- YCu₂Zn₄ in I4/mmm: DFT (r2SCAN) L* 78, a* (CIELAB colour) 4, CIELAB b* 1, colour coordinate C* (CIELAB) 4
- Ca3MgAl in Pm-3m: DFT (r2SCAN) Ca-3d N(EF) per eV per Ca atom 0.54, Al-3p N(EF) per eV per Al atom 0.61